First-principles data

In1 Pd2 Sm2 (P4/mbm, #127) by r2SCAN meta-GGA → phonon energy at which the cumulative resistivity at 77 K reaches 50% of its total 9.3 meV
B4 Ta1 Y1 (P6/mmm, #191) by PBEsol + spin-orbit coupling → phonon energy at which the cumulative resistivity at 77 K reaches 50% of its total 21 meV
D022 VNi₃ (I4/mmm, #139) by r2SCAN meta-GGA → phonon energy at which the cumulative resistivity at 77 K reaches 50% of its total 23 meV
C1 Sc1 Sn1 Zr1 (P6₃mc, #186) by PBEsol + spin-orbit coupling → phonon energy at which the cumulative resistivity at 77 K reaches 50% of its total 13 meV
ScPt5Si (P4/mmm) by PBEsol + spin-orbit coupling → phonon energy at which the cumulative resistivity at 77 K reaches 50% of its total 12 meV
CuAuSn (I4/mmm) by PBEsol + spin-orbit coupling → phonon energy at which the cumulative resistivity at 77 K reaches 50% of its total 6.8 meV
Li2 Nd2 Si3 (Cmcm, #63) by r2SCAN meta-GGA → phonon energy at which the cumulative resistivity at 77 K reaches 50% of its total 14 meV
Ce1 Rh3 (Pm-3m, #221) by PBEsol + spin-orbit coupling → phonon energy at which the cumulative resistivity at 77 K reaches 50% of its total 15 meV
Al1 Ni2 Tb2 (Immm, #71) by r2SCAN meta-GGA → phonon energy at which the cumulative resistivity at 77 K reaches 50% of its total 11 meV
La1 Ni1 Zn1 (P-62m, #189) by r2SCAN meta-GGA → phonon energy at which the cumulative resistivity at 77 K reaches 50% of its total 8.7 meV
Ir2 Mg1 Si1 Sr1 (P4/nmm, #129) by PBEsol + spin-orbit coupling → phonon energy at which the cumulative resistivity at 77 K reaches 50% of its total 11 meV
Y1 Zn5 (P6/mmm, #191) by r2SCAN meta-GGA → phonon energy at which the cumulative resistivity at 77 K reaches 50% of its total 11 meV
TaSi2 (I4/mmm) by r2SCAN meta-GGA → phonon energy at which the cumulative resistivity at 77 K reaches 50% of its total 18 meV
CaCu5-type YCu₅ (P6/mmm, #191) by r2SCAN meta-GGA → phonon energy at which the cumulative resistivity at 77 K reaches 50% of its total 12 meV